Simulation summary

Crystal; Symmetry; Functional; Magnetization M [μB/atom]
rhombohedral Ag1 Au1 Ga2 O4; R-3m, no. 166; HSE06 hybrid DFT; 0.00